Q: What does r2SCAN meta-GGA give for La3Pd8In [R3m, No. 160]?
A: The E_hull is 68 meV/atom, the cohesive energy Ec is 4.69 eV atom⁻¹, the DOS at EF is 0.53 per eV per atom, the unrenormalised electronic heat capacity coefficient is 15.1 mJ/(mol K²) and the ρ is 9.77 g cm⁻³.

Q: What does r2SCAN meta-GGA give for CaAu6In [Amm2, No. 38]?
A: The E_hull is 70 meV/atom, the cohesive energy Ec is 3.47 eV atom⁻¹, the DOS at EF is 0.33 per eV per atom, the unrenormalised electronic heat capacity coefficient is 6.16 mJ/(mol K²), the ρ is 14.38 g cm⁻³ and the ΔHf (incl. SOC) is -0.334 eV atom⁻¹.